r2SCAN + spin-orbit coupling run on copper titanium selenide (Cu4TiSe4) in No. 121 (remark: The undoped crystal's own electrons and holes change the coefficient by 10 μV/K or more up to 10¹⁸ per cm³ at 900 K, and the second set's often at heavier doping and lower temperature too. Those values hang on the gap, and on giving electrons and holes the same relaxation time. r2SCAN usually makes a gap too narrow. HSE06 gives these bands a gap of 2.05 eV) finished: equilibrium electron-hole pair density of the undoped crystal at 900 K = 1.6e+17 per cm³
HSE06 + spin-orbit coupling run on BaPd2P4 in I4/mmm finished: equilibrium electron-hole pair density of the undoped crystal at 300 K = 7e+20 per cm³, equilibrium electron-hole pair density of the undoped crystal at 600 K = 7.3e+20 per cm³, equilibrium electron-hole pair density of the undoped crystal at 900 K = 8.1e+20 per cm³
r2SCAN + spin-orbit coupling run on Y3CuGeSe7 in No. 173 finished: equilibrium electron-hole pair density of the undoped crystal at 900 K = 2.1e+16 per cm³
r2SCAN + spin-orbit coupling run on indium gallium fluoride (In3GaF6) in No. 69 (remark: The undoped crystal's own electrons and holes change the coefficient by 10 μV/K or more up to 10¹⁸ per cm³ at 900 K, and the second set's often at heavier doping and lower temperature too. Those values hang on the gap, and on giving electrons and holes the same relaxation time. r2SCAN usually makes a gap too narrow. HSE06 gives these bands a gap of 1.83 eV) finished: equilibrium electron-hole pair density of the undoped crystal at 900 K = 5.6e+16 per cm³
HSE06 + spin-orbit coupling run on Nowotny–Juza LiZnAs finished: equilibrium electron-hole pair density of the undoped crystal at 900 K = 3.6e+15 per cm³
r2SCAN + spin-orbit coupling run on Hg3TeS2 in No. 9 (remark: The undoped crystal's own electrons and holes change the coefficient by 10 μV/K or more up to 10¹⁹ per cm³ at 300 K, up to 10²⁰ at 600 K and up to 10²⁰ at 900 K, and the second set's often at heavier doping and lower temperature too. Those values, of which some even have their sign reversed, hang on the gap, and on giving electrons and holes the same relaxation time. r2SCAN usually makes a gap too narrow) finished: equilibrium electron-hole pair density of the undoped crystal at 300 K = 2.2e+18 per cm³, equilibrium electron-hole pair density of the undoped crystal at 600 K = 7.5e+18 per cm³, equilibrium electron-hole pair density of the undoped crystal at 900 K = 1.6e+19 per cm³
r2SCAN + spin-orbit coupling run on SrGe3S4 in No. 6 (remark: The undoped crystal's own electrons and holes change the coefficient by 10 μV/K or more up to 10¹⁸ per cm³ at 900 K, and the second set's often at heavier doping and lower temperature too. Those values hang on the gap, and on giving electrons and holes the same relaxation time. r2SCAN usually makes a gap too narrow. HSE06 gives these bands a gap of 1.19 eV) finished: equilibrium electron-hole pair density of the undoped crystal at 600 K = 9.1e+15 per cm³, equilibrium electron-hole pair density of the undoped crystal at 900 K = 3.1e+17 per cm³
r2SCAN + spin-orbit coupling run on C6H4N10S2Zn in No. 15 (remark: The undoped crystal's own electrons and holes change the coefficient by 10 μV/K or more up to 10¹⁸ per cm³ at 900 K, and the second set's often at heavier doping and lower temperature too. Those values hang on the gap, and on giving electrons and holes the same relaxation time. r2SCAN usually makes a gap too narrow. HSE06 gives these bands a gap of 2.39 eV; The holes are so heavy that they may hop rather than move in bands, which the calculation assumes) finished: equilibrium electron-hole pair density of the undoped crystal at 900 K = 1.1e+17 per cm³
HSE06 + spin-orbit coupling run on Ba2ZrSe2S2 in I4/mmm finished: equilibrium electron-hole pair density of the undoped crystal at 600 K = 3.1e+15 per cm³, equilibrium electron-hole pair density of the undoped crystal at 900 K = 1.9e+17 per cm³
r2SCAN + spin-orbit coupling run on CdAlAsSe in No. 160 finished: equilibrium electron-hole pair density of the undoped crystal at 900 K = 1.1e+15 per cm³